formula, space group, functional, result
Sr2V(BO3)2, "R-3m, No. 166", r2SCAN+U, number of electrons in occupied 3d states per V atom 3.5; band center ε_3d − E_VBM of occupied V states -1.08 eV; number of electrons in occupied 2p states per B atom 1.0; band center ε_2p − E_VBM of occupied B states -7.26 eV; number of electrons in occupied 2p states per O atom 5.1; band center ε_2p − E_VBM of occupied O states -5.53 eV
PrCo3P2, "Pmmn, No. 59", DFT (r2SCAN), number of electrons in occupied 5d states per Pr atom 2.6; occupied Pr 5d band centre relative to E_F -3.09 eV; number of electrons in occupied 3d states per Co atom 7.9; occupied Co 3d band centre relative to E_F -2.06 eV; number of electrons in occupied 3p states per P atom 3.7; occupied P 3p band centre relative to E_F -4.78 eV
ScPdCuGa, F-43m, DFT (r2SCAN), number of electrons in occupied 3d states per Sc atom 1.9; occupied Sc 3d band centre relative to E_F -2.51 eV; number of electrons in occupied 4d states per Pd atom 9.3; occupied Pd 4d band centre relative to E_F -3.66 eV; number of electrons in occupied 3d states per Cu atom 9.7; occupied Cu 3d band centre relative to E_F -3.34 eV
Cu3TaTe3S, R3m, r2SCAN+rVV10, number of electrons in occupied 5p states per Te atom 4.4; band center ε_5p − E_VBM of occupied Te states -3.10 eV; number of electrons in occupied 3p states per S atom 4.7; band center ε_3p − E_VBM of occupied S states -4.28 eV
Ra2MgPoO6, Fm-3m, DFT (r2SCAN), number of electrons in occupied 6p states per Po atom 1.3; band center ε_6p − E_VBM of occupied Po states -4.42 eV; number of electrons in occupied 2p states per O atom 5.2; band center ε_2p − E_VBM of occupied O states -1.53 eV
NbPd12Zn3, P4/mmm, DFT (r2SCAN), number of electrons in occupied 4d states per Nb atom 3.9; occupied Nb 4d band centre relative to E_F -3.25 eV; number of electrons in occupied 4d states per Pd atom 9.4; occupied Pd 4d band centre relative to E_F -2.76 eV; number of electrons in occupied 3d states per Zn atom 10; occupied Zn 3d band centre relative to E_F -6.92 eV
CoPdPt3, "C2/m, No. 12", DFT (r2SCAN), number of electrons in occupied 3d states per Co atom 7.5; occupied Co 3d band centre relative to E_F -2.71 eV; number of electrons in occupied 4d states per Pd atom 9.3; occupied Pd 4d band centre relative to E_F -2.75 eV; number of electrons in occupied 5d states per Pt atom 9.0; occupied Pt 5d band centre relative to E_F -3.50 eV
LiTl2PuBr6, "P2_1/c, No. 14", r2SCAN+U, number of electrons in occupied 6s states per Tl atom 2.0; band center ε_6s − E_VBM of occupied Tl states -3.68 eV; number of electrons in occupied 6p states per Tl atom 0.7; number of electrons in occupied 6d states per Pu atom 1.9; number of electrons in occupied 5f states per Pu atom 5.3; band center ε_5f − E_VBM of occupied Pu states -0.56 eV
K6O(AsO4)Cl, "F-43m, No. 216", DFT (r2SCAN), number of electrons in occupied 2p states per O atom 5.1; band center ε_2p − E_VBM of occupied O states -2.38 eV; number of electrons in occupied 3p states per Cl atom 5.8; band center ε_3p − E_VBM of occupied Cl states -3.03 eV
Ba2UVO6, "R-3m, No. 166", r2SCAN+U, number of electrons in occupied 5p states per Ba atom 5.9; band center ε_5p − E_VBM of occupied Ba states -12.65 eV; number of electrons in occupied 6d states per U atom 1.7; band center ε_6d − E_VBM of occupied U states -4.64 eV; number of electrons in occupied 5f states per U atom 2.6; band center ε_5f − E_VBM of occupied U states -2.44 eV
C10H10N2O, "P-1, No. 2", r2SCAN+rVV10, number of electrons in occupied 2p states per N atom 3.5; band center ε_2p − E_VBM of occupied N states -5.03 eV
Mg6Ag5, "Immm, No. 71", DFT (r2SCAN), number of electrons in occupied 4d states per Ag atom 9.9; occupied Ag 4d band centre relative to E_F -5.38 eV
Ti3Ir2Pt, "P4/mmm, No. 123", DFT (r2SCAN), number of electrons in occupied 3d states per Ti atom 2.8; occupied Ti 3d band centre relative to E_F -2.59 eV; number of electrons in occupied 5d states per Ir atom 7.9; occupied Ir 5d band centre relative to E_F -3.65 eV; number of electrons in occupied 5d states per Pt atom 8.9; occupied Pt 5d band centre relative to E_F -4.15 eV
Ba2In3Sn2, C2/m, DFT (r2SCAN), number of electrons in occupied 5p states per Ba atom 6.0; occupied Ba 5p band centre relative to E_F -13.98 eV; number of electrons in occupied 5s states per In atom 1.3; occupied In 5s band centre relative to E_F -5.17 eV; number of electrons in occupied 5p states per In atom 2.2; occupied In 5p band centre relative to E_F -2.64 eV
Sr2IrPd3Sn4, "P-4m2, No. 115", DFT (r2SCAN), number of electrons in occupied 5p states per Sn atom 2.9; occupied Sn 5p band centre relative to E_F -2.98 eV
FeNiPd6, "P4/mmm, No. 123", DFT (r2SCAN), number of electrons in occupied 3d states per Fe atom 6.3; occupied Fe 3d band centre relative to E_F -4.09 eV; number of electrons in occupied 3d states per Ni atom 8.6; occupied Ni 3d band centre relative to E_F -2.36 eV; number of electrons in occupied 4d states per Pd atom 9.3; occupied Pd 4d band centre relative to E_F -2.90 eV
BaMgMnS3, "Cmcm, No. 63", DFT (r2SCAN), number of electrons in occupied 5p states per Ba atom 6.0; band center ε_5p − E_VBM of occupied Ba states -12.61 eV; number of electrons in occupied 3d states per Mn atom 5.4; band center ε_3d − E_VBM of occupied Mn states -2.36 eV; number of electrons in occupied 3p states per S atom 5.3; band center ε_3p − E_VBM of occupied S states -2.42 eV
Y2TaRu5Si2, P4/mbm, DFT (r2SCAN), number of electrons in occupied 4d states per Y atom 2.1; occupied Y 4d band centre relative to E_F -2.35 eV; number of electrons in occupied 5d states per Ta atom 3.6; occupied Ta 5d band centre relative to E_F -2.57 eV; number of electrons in occupied 4d states per Ru atom 7.5; occupied Ru 4d band centre relative to E_F -2.32 eV
Nb5VSb2, "P-4m2, No. 115", DFT (r2SCAN), number of electrons in occupied 5p states per Sb atom 3.4; occupied Sb 5p band centre relative to E_F -4.23 eV
Ba4AgTi3O12, "Im-3m, No. 229", DFT (r2SCAN), number of electrons in occupied 2p states per O atom 5.1; occupied O 2p band centre relative to E_F -2.07 eV
Fr3OI, "P6_3/mmc, No. 194", r2SCAN+rVV10, number of electrons in occupied 2p states per O atom 5.4; band center ε_2p − E_VBM of occupied O states -0.15 eV; number of electrons in occupied 5p states per I atom 5.7; band center ε_5p − E_VBM of occupied I states -2.71 eV
Rb2KHoF6, P21/c, DFT (r2SCAN), number of electrons in occupied 2p states per F atom 5.7; band center ε_2p − E_VBM of occupied F states -0.55 eV
LaYAg2Sb4, "P4mm, No. 99", r2SCAN+rVV10, number of electrons in occupied 4d states per Ag atom 9.8; occupied Ag 4d band centre relative to E_F -4.82 eV; number of electrons in occupied 5s states per Sb atom 1.6; occupied Sb 5s band centre relative to E_F -9.27 eV; number of electrons in occupied 5p states per Sb atom 3.6; occupied Sb 5p band centre relative to E_F -2.66 eV
SrGe2Br6, P21/c, r2SCAN+rVV10, number of electrons in occupied 4s states per Ge atom 1.9; band center ε_4s − E_VBM of occupied Ge states -6.12 eV; number of electrons in occupied 4p states per Ge atom 1.7; number of electrons in occupied 4p states per Br atom 5.4; band center ε_4p − E_VBM of occupied Br states -2.23 eV
EuCd2As2, P-3m1, r2SCAN+rVV10, number of electrons in occupied 5d states per Eu atom 1.6; number of electrons in occupied 4f states per Eu atom 6.9; occupied Eu 4f band centre relative to E_F -0.39 eV; number of electrons in occupied 4d states per Cd atom 10; occupied Cd 4d band centre relative to E_F -9.87 eV; number of electrons in occupied 4s states per As atom 1.6
ZrNi3As2, C2/m, DFT (r2SCAN), number of electrons in occupied 4d states per Zr atom 3.2; occupied Zr 4d band centre relative to E_F -2.93 eV; number of electrons in occupied 3d states per Ni atom 8.9; occupied Ni 3d band centre relative to E_F -2.29 eV; number of electrons in occupied 4s states per As atom 1.6; occupied As 4s band centre relative to E_F -12.84 eV
C17H11Cl2CuN3, "P-1, No. 2", r2SCAN+rVV10, number of electrons in occupied 3d states per Cu atom 9.3; band center ε_3d − E_VBM of occupied Cu states -2.35 eV; number of electrons in occupied 2p states per C atom 2.7; band center ε_2p − E_VBM of occupied C states -5.44 eV; number of electrons in occupied 2p states per N atom 3.5; band center ε_2p − E_VBM of occupied N states -5.27 eV
TlRu(SO4)2, "C2/m, No. 12", DFT (r2SCAN), number of electrons in occupied 6s states per Tl atom 2.0; band center ε_6s − E_VBM of occupied Tl states -3.60 eV; number of electrons in occupied 6p states per Tl atom 0.4; band center ε_6p − E_VBM of occupied Tl states -5.59 eV; number of electrons in occupied 4d states per Ru atom 6.2; band center ε_4d − E_VBM of occupied Ru states -2.29 eV
Cu6Au2Ga, C2/m, DFT (r2SCAN), number of electrons in occupied 3d states per Cu atom 9.8; occupied Cu 3d band centre relative to E_F -2.96 eV; number of electrons in occupied 5d states per Au atom 9.7; occupied Au 5d band centre relative to E_F -5.04 eV; number of electrons in occupied 4s states per Ga atom 1.4; occupied Ga 4s band centre relative to E_F -7.09 eV
La4CoMn3O12, P-1, r2SCAN+U, number of electrons in occupied 3d states per Mn atom 4.9; occupied Mn 3d band centre relative to E_F -4.68 eV; number of electrons in occupied 2p states per O atom 4.9; occupied O 2p band centre relative to E_F -3.98 eV
TaRhPd2, "P4/mmm, No. 123", DFT (r2SCAN), number of electrons in occupied 5d states per Ta atom 3.7; occupied Ta 5d band centre relative to E_F -4.01 eV; number of electrons in occupied 4d states per Rh atom 8.3; occupied Rh 4d band centre relative to E_F -3.33 eV; number of electrons in occupied 4d states per Pd atom 9.2; occupied Pd 4d band centre relative to E_F -4.15 eV
GdNiC2, "Amm2, No. 38", DFT (r2SCAN), number of electrons in occupied 2p states per C atom 3.3; occupied C 2p band centre relative to E_F -5.58 eV